r²SCAN+rVV10 gives amorphous Zr₀.₅Bi₀.₂₅W₀.₂₅O₂.₁₂₅ (remark: a learned potential made the glass) a high-frequency relative permittivity (ε∞) of 4.44 and an ε_static of 22.4.
r2SCAN predicts that Sc₃Te₂Y (#12) has a mean-field transition temperature TMF of 226 K, a θCW of 226 K and a bandwidth of spin-wave excitations of 181 meV.
r²SCAN+U gives La₂MoO₆Zn (#2) a m*_DOS (electrons) of 10 mₑ, a Nc at 300 K of 8.3e+20 cm⁻³, an energy separation to the next conduction band of the same spin of 0.90 eV, a mh* of 6.7 mₑ, a density-of-states mass md* for holes of 10 mₑ and a valence-band effective DOS at 300 K of 8.5e+20 cm⁻³.
r2SCAN predicts that Au₃Ge₄MgSr₂ (#115) has a total DOS at the Fermi energy calculated with SOC of 0.33 per eV per atom.